Task: estimate the r²SCAN with HSE06 band edges result for Al_Be in barylite-1O (BaBe2O7Si2).
Answer: zero phonon line (hole capture at charge -1) 5.84 eV, relaxation energy (hole capture at charge -1) 3.19 eV, mean phonon energy (hole capture at charge -1) 56 meV, lower bound on the Huang Rhys factor (hole capture at charge -1) 57.2, classical barrier to nonradiative capture (hole capture at charge -1) 0.55 eV and emission peak if radiative (hole capture at charge -1) 2.65 eV